compound, symmetry, case, functional, remark, result
SrSe2O5, #2, 600 K, DFT (r2SCAN), -, lattice thermal conductivity 0.83 W/(m K); isotopically pure lattice thermal conductivity 0.83 W/(m K); lattice thermal conductivity in 100 nm grains 0.78 W/(m K); lattice thermal diffusivity 0.35 mm²/s; isochoric heat capacity 2.39 MJ/(m³ K); heat capacity weighted anharmonic linewidth percent of frequency 7.0
TaWRu4Ag2, C2/m, -, DFT (r2SCAN), -, mean distance from the Ag site to its 12 nearest neighbours 2.763 Å
W2SiC, #44, -, PET-MAD-S 1.6 (machine-learned potential), -, volume 12.8 Å³/atom
NaAu2Ga4, #62, -, DFT (r2SCAN), -, calculated band gap 0.00 eV
CdZnAsBr, #160, -, r2SCAN+rVV10, -, volume 27.0 Å³/atom
K5H4F, #166, -, DFT (r2SCAN), -, lattice constant a 3.937 Å; lattice constant c 48.22 Å; density 1.681 g/cm³; mean distance to the nearest neighbour 2.775 Å
KTaS5, P21/c, "P on S's site, site 4e at 0.45 0.08 0.05, in the growth that favours it most", r2SCAN with HSE06 band edges, -, formation energy with Fermi level in mid gap 2.36 eV
Mo2Ru4AgAl, #166, -, MACE-MPA-0 (machine-learned potential), without LO-TO splitting, top optical phonon 341 cm-1
ordered Rb1.5Li0.5NpSe3, #12, -, r2SCAN+rVV10, -, electron density of states mass 18 m_e; effective density of conduction states at 300 K 1.9e+21 per cm³; distance to the next conduction band of its spin 0.07 eV; hole mass 30 m_e; hole density of states mass 12 m_e; effective density of valence states at 300 K 1.1e+21 per cm³
Cu10Fe2Sb4S13, I-42m, -, DFT (r2SCAN), -, energy above hull 71 meV/atom; cohesive energy 3.64 eV/atom; density 4.96 g/cm³; formation energy with spin-orbit coupling -0.299 eV/atom
NbCuCo, #194, -, DFT (PBEsol), -, energy of formation -0.05 eV/atom
Ca3EuN2I2, #6, -, hybrid DFT (HSE06), -, calculated band gap 1.68 eV
CsLaO2, #194, -, DFT (r2SCAN), -, field gradient Vzz (Cs) -20.0 ×10²¹ V/m²; field gradient's asymmetry (Cs) 0.00; quadrupole coupling size (Cs) 1.66 MHz; highest NQR line (Cs) 0.355 MHz; field gradient Vzz (La) 20.7 ×10²¹ V/m²; field gradient's asymmetry (La) 0.00
Bi2MgO5, Pbca, -, DFT (r2SCAN), -, distance to the next valence band 0.00 eV
ordered In0.8Al0.2P, #44, -, DFT (PBEsol), -, hole mass (harmonic mean over directions) 0.186 m_e; shear modulus (Hill average) 34.58 GPa; Young's modulus (Hill average) 89.16 GPa; highest zone-centre vibration of the computed cell 413.2 cm⁻¹; Poisson's ratio (Hill average) 0.289; Vickers hardness (empirical estimate) 5.222 GPa
TlSrScBr6, #163, -, r2SCAN+rVV10 shifted to the HSE06 gap, -, refractive index at 589 nm (across c) 1.95; refractive index at 589 nm (along c) 1.93